DFT results

[r²SCAN+U] CuNiO2 in No. 63, (0 1 0) surface: surface energy per unit area = 0.9 J/m²
[rigid-ion Morse (force field)] AlCu2O4Sc in No. 166, 1:1 superlattice: cell volume per atom = 11 A^3/atom